GaNiTi2 in P4/mmm was studied in r²SCAN, where its unscreened plasma energy of free electrons equals 3.84 eV, its least unscreened plasma energy over polarisations equals 2.70 eV, its lowest plasmon equals 15.28 eV, its sunlight absorbed by an opaque piece equals 44 %, its daylight through a 10 nm film equals 21 % and its width of hyperbolic range equals 0.00 eV.